First-principles data

With AMSET (on HSE06's bands), we obtain for InGeTe3 (space group R-3) (wavelength: 980, thickness: 1500, diameter: 20, bias: 2, gap: HSE06, bands: hse06, hole mobility: 45) (remark: with an input set by hand) an electron drift mobility in the photodiode of 304.5 cm2/V·s.